Computed values

[MACE-MPA-0 (machine-learned potential)] CrMoAs4 in P-3m1, 2 + 2 superlattice (remark: doubtful: it relaxed to a cell whose proportions differ from the given one's by over 8%): formation energy = -0.08 eV per atom
[r2SCAN meta-GGA] SnBi2SrO6 in R3, rhombohedral: strongest infrared line = 270 cm-1, strongest infrared line's intensity = 2103 km/mol, total infrared intensity = 9518 km/mol, highest polar longitudinal frequency = 594 cm-1
[r2SCAN meta-GGA] NbBa3LiO6 in R-3c, rhombohedral: mean electron effective mass = 1.10 electron masses
[r2SCAN meta-GGA] Sr2Cu3AuGa4 in P-4m2: calculated band gap with spin-orbit coupling = 0.00 eV
[GW (G0W0@PBEsol)] In4SiS4 in Cc, monoclinic, uniaxial [010] strain of +2%, laterally clamped: calculated smallest direct gap = 1.029 eV
[r2SCAN meta-GGA] AlFeHf4 in P4/mcc, tetragonal: field gradient Vzz (Hf) = 16.2 ×10²¹ V/m², field gradient's asymmetry (Hf) = 0.65, quadrupole coupling size (Hf) = 1316 MHz, highest NQR line (Hf) = 270 MHz, field gradient Vzz (Fe) = -5.29 ×10²¹ V/m², field gradient's asymmetry (Fe) = 0.00
[r2SCAN+rVV10] MgAl2Se4 (0001)/Si (111) junction, lattice match 2: shortest distance across = 3.38 Å
[HSE06 hybrid DFT] AuIn2Ag2Sb in R-3m: density of states within about 0.2 eV of the Fermi level = 0.274 states/eV per atom
[r2SCAN with HSE06 band edges] LiNbO3-type TiZnO3, Vac(Zn): unpaired electrons (charge +3) = 1, unpaired electrons (charge +2) = 0.00, unpaired electrons (charge -2) = 0.00
[HSE06 hybrid DFT] PuUK2Se4 in P2/m, monoclinic: calculated band gap = 0.84 eV
[r2SCAN meta-GGA] V3S4 in P6_3/m, hexagonal: net magnetic moment = 0.00 μB per atom
[r2SCAN meta-GGA] AlHg2AgS4 in I-42m, tetragonal: highest phonon frequency = 446 cm-1, highest longitudinal phonon frequency at gamma = 446 cm-1, mean phonon frequency = 186 cm-1, Debye temperature of the mean phonon frequency = 357 K, widest phonon gap = 57 cm-1, zero point energy = 34.6 meV/atom